1. TiV3O8 (Immm): WC (remark: doubtful: it includes the strain energy of another functional's geometry) energy of mixing ΔE_mix (reference states: VO2 and TiO2, both in space group P42/mnm) 18.10 meV/atom